Computed values

When La5OsSe4 (I4/m) is calculated with PET-OMat-S (machine-learned potential), the unit-cell volume is 573.7 Å³ and the number of formula units Z is 2.

When La4RuIr (Cmmm) is calculated with vdW-DF, the unit-cell volume is 413.1 Å³ and the number of formula units Z is 2.

When Rb2PdH2 (I4/mmm) is calculated with r2SCAN, the unit-cell volume is 236.9 Å³, the number of atoms in the cell is 10 and the volume per atom is 23.69 Å³.

When CdSiSbAs (I212121) is calculated with r2SCAN, the unit-cell volume (Z = 4) is 434.1 Å³.

We ran rSCAN on YPt3P (P4mm) and found that its unit-cell volume is 86.83 Å³ and its number of atoms in the cell is 5.

We ran PET-OMAD-S (machine-learned potential) on Pb2TiNbSe6 (P-3m1) and found that its unit-cell volume is 240.1 Å³ and its number of atoms in the cell is 10.

We ran MACE-MPA-0+D3(BJ) (machine-learned potential) on Ca2ScAgO4 (P4/mmm) and found that its unit-cell volume is 128.8 Å³ and its number of formula units Z is 1.

We ran HSE06 on SrCaZnBiAs (P3m1) and found that its unit-cell volume (5 atoms) is 142.4 Å³.

When C8H5ClN4 (P-1) is calculated with r2SCAN+D3(BJ), the unit-cell volume (Z = 2) is 396.9 Å³.

When Ni5O6 (C2/m) is calculated with r2SCAN+U, the unit-cell volume is 224.6 Å³ and the number of atoms in the cell is 22.

We ran PET-OMat-S (machine-learned potential) on NdAuSb2 (P4/nmm) and found that its unit-cell volume is 204.5 Å³, its number of formula units Z is 2 and its volume per atom is 25.57 Å³.

We ran r2SCAN+rVV10 on HgTi2Si2N5 (P-3m1) and found that its unit-cell volume (Z = 1) is 114.9 Å³.

When Rh2Pd2Be3Al (P4/mmm) is calculated with PBEsol, the unit-cell volume (Z = 1) is 91.04 Å³.

When InSnCl3 (Cmcm) is calculated with r2SCAN+rVV10, the unit-cell volume (Z = 4) is 577.0 Å³ and the volume per atom is 28.85 Å³.

When CoZnO2 (P1) is calculated with CHGNet 0.3.0 (machine-learned potential), the unit-cell volume (8 atoms) is 98.90 Å³.

We ran BEEF-vdW on LaPdZnGe2 (I-4m2) and found that its unit-cell volume is 200.3 Å³ and its number of formula units Z is 2.

When CoNi4Al5 (P3m1) is calculated with MACE-MPA-0 (machine-learned potential), the unit-cell volume is 128.4 Å³, the number of formula units Z is 1 and the volume per atom is 12.84 Å³.

We ran HSE06 on Ba2SrV2O8 (R-3m) and found that its unit-cell volume (hexagonal axes, 39 atoms) is 603.2 Å³.

We ran r2SCAN+D3(BJ) on Hf3SSe2Te3 (R3) and found that its unit-cell volume (hexagonal axes) is 741.3 Å³ and its number of atoms in the cell is 27.

When MoCo2Al (P4/mmm) is calculated with SevenNet-l3i5 (machine-learned potential), the unit-cell volume is 49.81 Å³ and the number of atoms in the cell is 4.

We ran r2SCAN+rVV10 on Ag3Tl3P2 (R-3m) and found that its unit-cell volume (hexagonal axes) is 569.8 Å³ and its number of formula units Z is 3.

When GaAl2Sb3 (P3m1) is calculated with PBEsol, the unit-cell volume (6 atoms) is 173.4 Å³.

We ran PET-OMAD-S+D3(BJ) (machine-learned potential) on Ca5Se4Te (I4/m) and found that its unit-cell volume is 504.9 Å³, its number of atoms in the cell is 20 and its volume per atom is 25.24 Å³.

We ran HSE06+D3 on NaPbIF2 (P21/m) and found that its unit-cell volume (10 atoms) is 229.2 Å³.